Simulation summary

Calculations on CaCo2F6 (P-31m) with r2SCAN+U yield a Ca phonon band center of 227 cm⁻¹, a Co phonon band center of 219 cm⁻¹ and a F phonon band center of 280 cm⁻¹.
With r2SCAN meta-GGA, we obtain for ZrCoP (Pnma) an average phonon frequency of 246 cm⁻¹, a Debye temperature θ_D from the average phonon frequency of 471 K, a width of the largest phonon bandgap of 50 cm⁻¹, an energy of zero-point lattice vibrations of 45.7 meV per atom and a constant-volume specific heat (Cv, 298 K) of 0.364 J/g·K.
Measurements on NbO2 (low-temperature phase (distorted rutile), I41/a) find a Debye temperature of 596 K (from elastic constants). Calculations on niobium(IV) oxide (C2) with r2SCAN meta-GGA yield an average phonon frequency of 360 cm⁻¹, a Debye temperature θ_D from the average phonon frequency of 690 K, a width of the largest phonon bandgap of 51 cm⁻¹, an energy of zero-point lattice vibrations of 66.9 meV per atom and a constant-volume specific heat (Cv, 298 K) of 0.458 J/g·K.
With r2SCAN+rVV10, we obtain for americium diiodide (P2_1/c) an Am phonon band center of 59 cm⁻¹ and an I phonon band center of 76 cm⁻¹.
Calculations on Ba2SeF2 (I4/mmm) with r2SCAN+rVV10 yield a Ba phonon band center of 100 cm⁻¹, a Se phonon band center of 103 cm⁻¹ and a F phonon band center of 239 cm⁻¹.
Calculations on Ba3MgSi2 (Ibam) with r2SCAN meta-GGA yield an average phonon frequency of 130 cm⁻¹, a Debye temperature θ_D from the average phonon frequency of 249 K, a width of the largest phonon bandgap of 16 cm⁻¹, an energy of zero-point lattice vibrations of 24.2 meV per atom and a constant-volume specific heat (Cv, 298 K) of 0.292 J/g·K.
Calculations on RbNaO (P4/nmm) with r2SCAN meta-GGA yield a Rb phonon band center of 82 cm⁻¹, a Na phonon band center of 214 cm⁻¹ and an O phonon band center of 253 cm⁻¹.
Calculations on LiRuF6 (R-3) with r2SCAN meta-GGA yield a Li phonon band center of 313 cm⁻¹, a Ru phonon band center of 290 cm⁻¹ and a F phonon band center of 323 cm⁻¹.
Calculations on WOI3 (P4_2/mnm) with r2SCAN+U+rVV10 yield a W phonon band center of 148 cm⁻¹, an O phonon band center of 435 cm⁻¹ and an I phonon band center of 92 cm⁻¹.
Calculations on CaBe2P2 (P-3m1) with r2SCAN meta-GGA yield a Ca phonon band center of 200 cm⁻¹, a Be phonon band center of 419 cm⁻¹ and a P phonon band center of 285 cm⁻¹.
With r2SCAN+U, we obtain for CsNiPdF5 (Imma) a Cs phonon band center of 61 cm⁻¹, a Ni phonon band center of 230 cm⁻¹, a Pd phonon band center of 191 cm⁻¹ and a F phonon band center of 295 cm⁻¹.
Calculations on MnP-type PdGe (Pnma) with r2SCAN meta-GGA yield a Pd phonon band center of 129 cm⁻¹ and a Ge phonon band center of 163 cm⁻¹.